First-principles data

When PdCrO2 delafossite is calculated with r²SCAN, the volume of the conventional unit cell (hexagonal axes) is 133.9 Å³ and the number of atoms in the cell is 12.
We ran r²SCAN on TiNb2Si6 (No. 21) and found that its volume of the conventional unit cell (18 atoms) is 258.8 Å³ and its volume per atom is 14.38 Å³.
We ran SevenNet-0 (machine-learned potential) on WReO6 (No. 123) and found that its volume of the conventional unit cell is 112.1 Å³ and its number of atoms in the cell is 8.
We ran r²SCAN on VNi2Si2 (I4/mmm) and found that its volume of the conventional unit cell (Z = 2) is 122.5 Å³ and its volume per atom is 12.25 Å³.